Simulation summary

La8Zn2Ge [C2/m] by DFT-r2SCAN => field gradient Vzz (Zn) -2.34 ×10²¹ V/m², field gradient's asymmetry (Zn) 0.67, quadrupole coupling size (Zn) 6.91 MHz, highest NQR line (Zn) 1.93 MHz, field gradient Vzz (Ge) 6.39 ×10²¹ V/m², field gradient's asymmetry (Ge) 0.56
Se2Zr [#166], -1.5% biaxial strain in the (0001) plane by optB88-vdW => energy relative to the unstrained cell 4.878 meV/atom, mean in-plane stress, positive in tension -1.964 GPa
MnPt5 [C2/m], (110) surface, ending in Mn over Pt by DFT-r2SCAN => work function 4.3 eV
wurtzite InP(11-20) surface [#186] by the study of adsorption in HSE06 (starting from r²SCAN's structures) => adsorption energy of H by HSE06 0.47 eV
Al2Cl2SeTe [#8] by r²SCAN+rVV10 => band centre from the valence band top (filled shells, Se 4p) -2.33 eV, electrons per atom (filled shells, Cl 3p) 5.5, band centre from the valence band top (filled shells, Cl 3p) -2.65 eV
CaO6PdTe(10-10) surface [#163], terminated by Pd (out of PdTe) over a half-occupied layer of O, a half-occupied layer of O, Te (out of PdTe) and Ca2O4, from the bulk band edges by DFT-r2SCAN => surface electron affinity 4.4 eV
Cu15Fe3Sc16AlTiO38N [P3] by r²SCAN+U (remark: the magnetic order is undecided) => largest atomic moment 3.75 μB, magnetisation 0.06 T, lead of parallel spins over the best other order -336 meV per magnetic atom
CaCdSe5Zn3 [#44] by r²SCAN+rVV10 => calculated smallest direct gap 1.667 eV
AsCa2O7V [#8] by DFT-HSE06 => electronic permittivity 3.02, refractive index 1.74, birefringence 0.038, reflectance below the gap 0.073, electronic polarisability 15.4 Å³ per formula unit
CsGdMgSe3 [#63] by r²SCAN+rVV10 => electron mass (along c) 9.6 m_e, electron mass (along a) 17 m_e
AuCaInMg, (110)-oriented film, about 12 Å thick (on the ordered crystal's own axes), with Al for the outermost In by DFT-HSE06 => work function 3.8 eV
MoNiP2 [#164] by r²SCAN+rVV10 => net moment 0.0 μB per atom
Ba2InSbSe5 [#36], indium-site vacancy by r²SCAN+rVV10 with HSE06 band edges (remark: further charges may be stable; By its imaginary polar vibration the perfect crystal would distort at 0 K, and these numbers are for the undistorted form) => transition level above valence band (+3/+1) 0.14 eV, transition level below conduction band (+3/+1) 1.33 eV, transition level above valence band (+1/-3) 0.47 eV, transition level below conduction band (+1/-3) 1.00 eV
C7H4BrNO3 [#14] by r²SCAN+rVV10 => electrons per atom (filled shells, C 2p) 2.6, band centre from the valence band top (filled shells, C 2p) -4.67 eV, electrons per atom (filled shells, H 1s) 0.7, band centre from the valence band top (filled shells, H 1s) -5.53 eV, electrons per atom (filled shells, O 2p) 4.4, band centre from the valence band top (filled shells, O 2p) -3.40 eV
NiIr [R-3m] by DFT-r2SCAN => interband ε2 (3 eV) 15, interband ε2 (5 eV) 6.3
Y4Ge7 [C2221] by DFT-r2SCAN => mean Bader basin volume (Y) 16.3 Å³, mean Bader basin volume (Ge) 24.2 Å³
As8Ga7In [#216] by DFT-r2SCAN => strongest infrared line 259 cm-1, strongest infrared line's intensity 2924 km/mol, total infrared intensity 3111 km/mol, highest polar longitudinal frequency 280 cm-1
AgF3Ni [#148] by r²SCAN+U => field gradient Vzz (Ag) -2.93 ×10²¹ V/m², field gradient's asymmetry (Ag) 0.00, field gradient Vzz (Ni) 0.48 ×10²¹ V/m², field gradient's asymmetry (Ni) 0.00, quadrupole coupling size (Ni) 1.89 MHz, highest NQR line (Ni) 0.943 MHz
LuBiO4 [C2/c] by r²SCAN + SOC (remark: The undoped crystal's own electrons and holes change the coefficient by 10 μV/K or more up to 10¹⁹ per cm³ at 900 K, and the second set's often at heavier doping and lower temperature too. Those values, of which some even have their sign reversed, hang on the gap, and on giving electrons and holes the same relaxation time. r2SCAN usually makes a gap too narrow. HSE06 gives these bands a gap of 2.07 eV) => undoped conductivity over relaxation time (600 K) 0.00065 ×10¹⁸ per Ω m s, undoped conductivity over relaxation time (900 K) 0.030 ×10¹⁸ per Ω m s
monoclinic wolframite-type CuO4W, +3% biaxial strain in the (010) plane, other dimensions held by DFT-HSE06 (remark: not the ground state; doubtful: two programs disagree under PBEsol) => mean distance to the nearest neighbour 1.866 Å, shortest distance from W to its first shell of neighbours 1.766 Å, longest distance from W to its first shell of neighbours 2.148 Å
CsLiN2H4S2O6 [P-1], holes by HSE06 + SOC (remark: The holes are so heavy that they may hop rather than move in bands, which the calculation assumes) => Seebeck coefficient at 300 K (doping 1e+18 per cm³) 714 μV/K, Seebeck coefficient at 300 K (doping 1e+19 per cm³) 516 μV/K, Seebeck coefficient at 300 K (doping 1e+20 per cm³) 317 μV/K, Seebeck coefficient at 300 K (doping 1e+21 per cm³) 118 μV/K
Pt2S3Te [#156] by rVV10 => energy of formation -0.4 eV per atom
Cl2HgSb2Se2 [#12], +0.8% biaxial strain in the (001) plane by DFT-r2SCAN => lowest optical phonon at the zone centre (negative if imaginary) -34.81 cm⁻¹
PtSe2Te2Zr [#8], 2D sheet, 2 layers by r²SCAN+D3(BJ) => cleavage energy 0.4 J/m²